{"formula": "YLuNi2In4", "sg": "Amm2", "xc": "MACE-MPA-0 (machine-learned potential)", "conventional cell volume [Å³]": 328.4, "number of atoms in the cell": 16}
{"formula": "tetragonal Bi₂AuTb", "sg": "P4/nmm, No. 129", "xc": "DFT-r2SCAN", "conventional cell volume (Z = 2) [Å³]": 208.5}